Simulation summary

Within r2SCAN, ordered Cs2CaTe1.5S0.5 (space group Cm, No. 8) is found to have an electron effective mass of 0.32 m₀. Within HISS, the point defect In_Ge in Ti2Ge (space group I4/mcm, No. 140) (substitution level 1/8) is found to have a N(E) within ~0.4 eV of EF of 0.364 states/eV per atom. Within r²SCAN+rVV10, tetragonal NbP(001) deposited on cubic Nb3Al2C(100) is found to have a shortest interatomic distance across the interface of 2.12 Å. Within GW (G0W0@r²SCAN), zinc gallium oxide spinel is found to have a calculated band gap of 5.0 eV. The (131) surface of V2Mn3Al (space group Cmmm) was studied in r2SCAN, where its WF equals 4.6 eV. Li6MgO4 (space group P42/nmc, No. 137) was studied in HSE06, where its calculated Eg^dir equals 6.32 eV and its calculated band gap with SOC equals 6.31 eV. Rh2Au2Zn3 (space group R-3m, No. 166) was studied in r2SCAN, where its Rh 4d projected DOS at the Fermi level (states/eV per Rh atom) equals 0.32, its Au 5d projected DOS at the Fermi level (states/eV per Au atom) equals 0.030 and its Zn 3d projected DOS at the Fermi level (states/eV per Zn atom) equals 0.010. Nb6Al7 (space group R-3m, No. 166) was studied in r2SCAN, where its average net Bader charge per Nb atom equals 0.27 e and its average net Bader charge per Al atom equals -0.23 e.